First-principles data

PBEsol gives PrRu2B2 (Fddd) a thermal pressure coefficient at 300 K (PBEsol) of 2.76 MPa/K and a magnitude of the average linear CTE at 300 K from PBEsol of 5.0 ppm/°C.
PBEsol gives Hf4Zr4N (P3m1) a thermal pressure coefficient at 300 K (PBEsol) of 2.22 MPa/K and a magnitude of the PBEsol isochoric thermal pressure coefficient γV at 300 K of 2.22 MPa/K.
PBEsol gives rhombohedral CaC6 a thermal pressure coefficient at 300 K (PBEsol) of 1.97 MPa/K.
PBEsol predicts that CaPdAs (P-6m2) has a thermal pressure coefficient at 300 K (PBEsol) of 2.12 MPa/K.
PBEsol predicts that ThAlGeSi (Cmcm) has a thermal pressure coefficient at 300 K (PBEsol) of 4.28 MPa/K.
PBEsol gives β-ZrSi (Cmcm) a thermal pressure coefficient at 300 K (PBEsol) of 3.25 MPa/K.
PBEsol gives zinc-blende GeSi (F-43m) a thermal pressure coefficient at 300 K (PBEsol) of 1.02 MPa/K.
PBEsol predicts that KSmO2 (R-3m) has a thermal pressure coefficient at 300 K (PBEsol) of 3.27 MPa/K and a magnitude of the average linear CTE at 300 K from PBEsol of 14.2 ppm/°C.
PBEsol predicts that B1 SrS has a thermal pressure coefficient at 300 K (PBEsol) of 2.11 MPa/K.
PBEsol gives Zr2BS MAX phase a thermal pressure coefficient at 300 K (PBEsol) of 3.09 MPa/K and a magnitude of the average linear CTE at 300 K from PBEsol of 6.8 ppm/°C.
PBEsol gives PrPaB4C4 (P4/m) a thermal pressure coefficient at 300 K (PBEsol) of 2.68 MPa/K and a magnitude of the average linear CTE at 300 K from PBEsol of 4.9 ppm/°C.
PBEsol predicts that LiAg (Pnma) has a thermal pressure coefficient at 300 K (PBEsol) of 3.48 MPa/K.
PBEsol predicts that LaB2C2 (I4/mcm) has a thermal pressure coefficient at 300 K (PBEsol) of 2.32 MPa/K.
PBEsol predicts that perovskite YGaO3 has a thermal pressure coefficient at 300 K (PBEsol) of 5.00 MPa/K.
PBEsol predicts that Hf6Zr2N (P-3m1) has a thermal pressure coefficient at 300 K (PBEsol) of 2.32 MPa/K and a magnitude of the PBEsol isochoric thermal pressure coefficient γV at 300 K of 2.32 MPa/K.